Ta in Im-3m by PET-OMAD-S (machine-learned potential) -> linear CTE α_avg (300 K) 7.894 ppm/K, Gruneisen gamma at room temperature 1.836, constant-pressure heat capacity at room temperature 24.65 J/(mol K), S(298.15 K) 43.34 J/(mol K) [expt.: linear thermal expansion coefficient = 6.5 10⁻⁶/K (body-centered cubic), Grüneisen parameter = 1.69, heat capacity = 25.36 J/(mol K) (bcc), standard entropy = 9.9 cal/(mol K) (bcc)]
α-AlF3 in R-3c by DFT-PBEsol -> one-third of the trace of the high-frequency dielectric tensor 1.980, linear CTE α_avg (300 K) 20.30 ppm/K, α⊥c(300 K) 29.26 ppm/K, CTE ∥ c at room temperature 2.395 ppm/K, Gruneisen gamma at room temperature 0.709, constant-pressure heat capacity at room temperature 75.88 J/(mol K) [expt.: heat capacity = 75.1 J/(mol K) (298 K)]
GeNiO₅Zn₂ in No. 8 by PET-OMat, quasi-harmonic to first order, at constant pressure (on a structure that the potential relaxed and DFT didn't) -> constant-pressure heat capacity at room temperature from a machine-learning potential 184.5 J/(mol K)
CsCl-type MgPd in Pm-3m by DFT-PBEsol -> linear CTE α_avg (300 K) 14.80 ppm/K, Gruneisen gamma at room temperature 1.880, constant-pressure heat capacity at room temperature 47.92 J/(mol K), S(298.15 K) 64.36 J/(mol K)
Ra2BaTeO6 in R-3 by r2SCAN, harmonic, at constant volume -> harmonic vibrational heat capacity at 298 K calculated with r2SCAN 206 J/(mol K)
AlBN₂ in No. 115 by DFT-PBEsol -> linear CTE α_avg (300 K) 3.323 ppm/K, Gruneisen gamma at room temperature 1.001, constant-pressure heat capacity at room temperature 51.84 J/(mol K), S(298.15 K) 29.852 J/(mol K)
NaTlS₂ (sodium thallium sulfide) in No. 194, element: Na by r2SCAN, harmonic, at constant volume -> harmonic vibrational heat capacity at 298 K calculated with r2SCAN 94.8 J/(mol K)
Ag3Tl7 in P63mc by a learned potential, quasi-harmonic to first order, at constant pressure, on a structure that the potential relaxed and DFT didn't -> constant-pressure heat capacity at room temperature from a machine-learning potential 258 J/(mol K)